When Cu4O3 [I41/amd] is calculated with MACE-MPA-0 (machine-learned potential), the formation energy from the elements is -0.6 eV/atom.
We ran r²SCAN+rVV10 on RbTl2UTe4 [P2/m, no. 10] and found that its formation energy from the elements is -0.7 eV/atom.
When Sr3Au4Al4 [Immm, no. 71] is calculated with r2SCAN, the formation energy from the elements is -0.7 eV/atom.
We ran PET-OMAD-S (machine-learned potential) on Ta2NbW2V4 [C2/m] and found that its formation energy from the elements is 0.0 eV/atom.
We ran r2SCAN on VCuZn3 [C2/m, no. 12] and found that its formation energy from the elements is 0.0 eV/atom.
When Ga2TeSe4 [I4/m, no. 87] is calculated with r²SCAN+rVV10, the formation energy from the elements is -0.5 eV/atom.
When MgHg2Br6 [C2/m] is calculated with r²SCAN+rVV10, the formation energy from the elements is -0.9 eV/atom.
We ran r2SCAN on K2InSb [Cmcm, no. 63] and found that its formation energy from the elements is -0.3 eV/atom.
We ran PET-OMAD-S (machine-learned potential) on molybdenum dinitride [P-6m2, no. 187] and found that its formation energy from the elements is -0.5 eV/atom.
When CrB-type nickel monoboride is calculated with vdW-DF2, the formation energy from the elements is 0.0 eV/atom. When it is measured, the formation enthalpy is -46.4 kJ/mol (orthorhombic, 298 K).
We ran r²SCAN+rVV10 on TlRuO3 [R-3, no. 148] and found that its formation energy from the elements is -1.1 eV/atom.
We ran PET-OMat-S+D3(BJ) (machine-learned potential) on SiS2 [Pa-3] and found that its formation energy from the elements is -0.4 eV/atom. As measured, SiS2 (Ibam) has a formation enthalpy of -250.6 kJ/mol, or -0.8658 eV/atom (298 K).
We ran r²SCAN+rVV10 on Ag5TiS4 [P4/mmm, no. 123] and found that its formation energy from the elements is -0.3 eV/atom.
When Zr2Pt9Au [P4/mmm] is calculated with r2SCAN, the formation energy from the elements is -0.8 eV/atom.
When Ho5Ir4Si10 [P4/mbm] is calculated with r2SCAN, the formation energy from the elements is -1.0 eV/atom.
When KCdSbCl6 [P312, no. 149] is calculated with SevenNet-0+D3(BJ) (machine-learned potential), the formation energy from the elements is -1.4 eV/atom.
When Co2Al3RuCu2 [I4mm, no. 107] is calculated with PET-OMat-S (machine-learned potential) (remark: doubtful: it relaxed to a cell whose proportions differ from the given one's by over 8%), the formation energy from the elements is -0.3 eV/atom.
When MgZn4HgSe4Te2 [Cm, no. 8] is calculated with r2SCAN, the formation energy from the elements is -0.7 eV/atom.
We ran r²SCAN+rVV10 on Bi9Te [R3m, no. 160] and found that its formation energy from the elements is 0.0 eV/atom.
When Ti3Co2Ag3 [P-62m, no. 189] is calculated with LDA (remark: doubtful: it includes the strain energy of another functional's geometry), the formation energy from the elements is -0.2 eV/atom.
We ran r2SCAN on Nb4SiSb2 [I4/mcm, no. 140] and found that its formation energy from the elements is -0.5 eV/atom.
When ScInO3 [Pnma, no. 62] is calculated with r2SCAN, the formation energy from the elements is -2.7 eV/atom.
We ran r2SCAN on Y6AuC3 [P21/m] and found that its formation energy from the elements is -0.5 eV/atom.
We ran r2SCAN on La2NiCu [Amm2, no. 38] and found that its formation energy from the elements is -0.2 eV/atom.
When MnGaAl3 [Imma] is calculated with PET-OMat-S (machine-learned potential), the formation energy from the elements is -0.2 eV/atom.
When CdCrO4 [Cmcm] is calculated with r2SCAN, the formation energy from the elements is -1.7 eV/atom.
We ran MACE-MPA-0 (machine-learned potential) on LaIn2NC2 [P-3m1, no. 164] and found that its formation energy from the elements is 0.6 eV/atom.
When La6BiAsO12 [R-3, no. 148] is calculated with r2SCAN, the formation energy from the elements is -3.0 eV/atom.
When Zr2P2Te [Immm, no. 71] is calculated with PET-OMat-S (machine-learned potential), the formation energy from the elements is -0.9 eV/atom.
We ran vdW-DF-C09 on BaSrCdMoO6 [F-43m, no. 216] and found that its formation energy from the elements is -2.7 eV/atom.
When ordered In0.4Sc0.6N [R3m, no. 160] is calculated with optPBE-vdW, the formation energy from the elements is -1.1 eV/atom.
We ran r2SCAN on CuGaMo2O8 [C2/c, no. 15] and found that its formation energy from the elements is -1.9 eV/atom.